First-principles data

| compound | symmetry | functional | result |
|---|---|---|---|
| RbBa2Cr2Cl11 | I4/mmm | r2SCAN+U+rVV10 shifted to the HSE06 gap | refractive index at long wavelengths 1.81; electronic permittivity 3.26; refractive index at 589 nm 1.85; birefringence at long wavelengths 0.007; birefringence at 589 nm 0.010; Abbe number 26 |
| tetragonal Br2CaCsI | I4/mcm | r2SCAN+rVV10 shifted to the HSE06 gap | refractive index at long wavelengths 1.79; electronic permittivity 3.20; refractive index at 589 nm 1.83; birefringence at long wavelengths 0.026; birefringence at 589 nm 0.030; Abbe number 31 |
| orthorhombic BaIn4Te7 | Pmn21 | r2SCAN+rVV10 shifted to the HSE06 gap | refractive index at long wavelengths 2.88; electronic permittivity 8.32; refractive index at 589 nm 3.48; birefringence at long wavelengths 0.250; birefringence at 589 nm 0.504; onset of direct absorption at 1 per μm 1.76 eV |
| Mn3(PO4)2 | P-1 | r2SCAN+U shifted to the HSE06 gap | refractive index at long wavelengths 1.70; electronic permittivity 2.89; refractive index at 589 nm 1.72; birefringence at long wavelengths 0.034; birefringence at 589 nm 0.036; Abbe number 57 |